Simulation summary

| compound | symmetry | system | theory | remark | result |
|---|---|---|---|---|---|
| trirutile O6Ta2Zn | - | self-trapped electron polaron | r2SCAN | - | polaron binding energy 0.41 eV; E_c − E_t 1.50 eV; distortion energy E_dist 1.09 eV |
| HfZr2Ru3 | P4/mmm | - | PBEsol | - | density of states within about 0.4 eV of the Fermi energy 0.343 states/eV per atom |
| zinc-blende GaAs | F-43m | Ga on As's site next to Sn on Ga's site | HSE06 | Ga_As–Sn_Ga(-1) can rearrange into a lower defect | E_bind (> 0 is attractive) for E_F = E_v + E_g/2 1.07 eV; E_bind (> 0 is attractive) for n-type limit, E_F = E_c 1.11 eV |
| 2H-WSe2 | P63/mmc | Ru on W's site, in the growth that favours it most | r²SCAN+rVV10 with HSE06 band edges | - | formation energy (charge +2, Fermi level at VBM) 1.14 eV; formation energy (charge +1, Fermi level at VBM) 1.24 eV; formation energy (charge 0, Fermi level at VBM) 1.81 eV; formation energy (charge -1, Fermi level at VBM) 3.13 eV |